First-principles data

Formula  Symmetry  Theory  Cell volume [Å³]  Number of atoms in the cell
tetragonal BaO6SnSrZr  P4/nmm, no. 129  DFT (r2SCAN)  282.5  20